DFT results

Within DFT-PBEsol, ScRbO$_{2}$ (I$\bar{4}$2d, no. 122) (remark: without LO-TO splitting) is found to have a highest optical phonon frequency at Γ of 728 cm^-1.

AlSc$_{2}$La$_{2}$N$_{5}$ (R3m, no. 160) was studied in DFT-PBEsol (remark: without LO-TO splitting), where its highest optical phonon frequency at Γ equals 586 cm^-1.

ZnRhPtSc (I$\bar{4}$m2, no. 119) was studied in DFT-r2SCAN (remark: without LO-TO splitting), where its highest optical phonon frequency at Γ equals 256 cm^-1.

Within DFT-r2SCAN, CrTi$_{5}$ (P4/mmm, no. 123) (remark: without LO-TO splitting) is found to have a highest optical phonon frequency at Γ of 262 cm^-1.

Within MACE-MPA-0 (machine-learned potential), TaCa$_{2}$ScO$_{6}$ (P4/mmm, no. 123) (remark: without LO-TO splitting) is found to have a highest optical phonon frequency at Γ of 820 cm^-1.